According to r²SCAN+rVV10, rhombohedral Br6NbRb (R-3, No. 148) has a crystal density of 4.33 g/cc, an energy relative to competing phases of 12 meV/atom and an E_coh of 3.34 eV atom⁻¹.
According to PBE+D3(BJ), a 2D form of 1T-HfS2 (P-3m1, No. 164) (2 layers) has an energy of cleavage of 0.42 J/m².
At the Boltzmann equation in PET-MAD, on a structure that the potential relaxed and DFT didn't level, monoclinic LaO4V (P2_1/c, No. 14) (temperature: 300) shows a Tr(κ_L)/3 at 300 K (BTE, ML interatomic potential) of 2.04 W/m·K, a lattice thermal conductivity along the most conductive direction at 300 K from the Boltzmann transport equation with a machine-learned potential of 2.33 W/m·K, a lowest directional lattice thermal conductivity at 300 K from the Boltzmann transport equation with a machine-learning interatomic potential of 1.83 W/m·K, a max-to-min anisotropy ratio of the phonon thermal conductivity at 300 K from BTE calculations with a machine-learned force field of 1.28, a Tr(κ_L)/3 of the isotope-pure crystal at 300 K from the phonon Boltzmann equation with an ML interatomic potential of 2.04 W/m·K and a MLIP-BTE average phonon linewidth normalized by frequency at 300 K of 3.3 %.
Experimentally, GaSb (F-43m) at ambient pressure has a hole mass of 0.4 m_e (298 K). At the DFT-LDA level, GaSb (at 2 GPa) shows a hole effective mass (harmonic mean over directions) of 0.054 mₑ.
According to HSE06 hybrid DFT, tetragonal FeLiNi2O4 (I4/mmm, No. 139) has a computed lowest direct bandgap of 3.58 eV and a crystal density of 5.69 g/cc.
According to DFT (PBE), C3SiTi4 MAX phase has a net magnetic moment μ of 0.00 μB/atom.
At the DFT (PBE) level, orthorhombic BaCeCl3N (Ima2, No. 46) (+2.4% biaxial strain in the (001) plane) shows a mean atomic volume of 27.8 Å3/atom.
At the DFT (PBEsol) level, ε-H2Ti (at 9 GPa) shows an elastic stiffness constant C33 of 208.3 GPa, an elastic stiffness constant C44 of 32.12 GPa, a ν (Hill average) of 0.408, a polycrystalline longitudinal sound velocity of 7.454 km s⁻¹, a polycrystalline transverse sound velocity of 2.937 km s⁻¹ and a θ_D from the mean sound velocity of 528.5 K.
At the r2SCAN meta-GGA level, tetragonal BaFFeO2 (P4/mmm, No. 123) shows a ΔH_f of -2.64 eV atom⁻¹.
At the r2SCAN meta-GGA level, orthorhombic Ba2Cu7S6 (Amm2, No. 38) shows a crystal density of 5.43 g/cc, an energy relative to competing phases of 8 meV/atom, an E_coh of 4.11 eV atom⁻¹ and a density of states at the Fermi level of 0.30 per eV per atom.
According to DFT (PBE), PbSb2O6-type O6Sb2Sr has a softest optical mode frequency at q = 0 (negative if unstable) of 118.4 cm-1.
At the r2SCAN meta-GGA level, tetragonal Pd5RbTe2Tl (P4/mmm, No. 123) shows a net magnetic moment μ of 0.00 μB/atom.